Computed values

r²SCAN, against HSE06's band edges predicts that interstitial Cl in CaYMgNbO6 (P21) has a defect's donor level, below the conduction-band bottom of 3.23 eV, a defect's acceptor level, above the valence-band top of 2.52 eV and a defect's deepest level, from the nearer band edge of 2.52 eV. r²SCAN+rVV10, against HSE06's band edges predicts that the H interstitial in S$_{2}$TbTl (R-3m) (remark: 4f levels left out) has a defect's donor level, below the conduction-band bottom of 1.29 eV, a defect's acceptor level, above the valence-band top of 0.83 eV and a defect's deepest level, from the nearer band edge of 0.83 eV. r²SCAN+rVV10, against HSE06's band edges predicts that interstitial H in CuAlTe2 (I-42d) has a defect's donor level, below the conduction-band bottom of 1.76 eV, a defect's acceptor level, above the valence-band top of 0.50 eV, a defect's deepest level, from the nearer band edge of 0.50 eV and a formation energy of interstitial H⁺ at the valence-band top of 1.41 eV.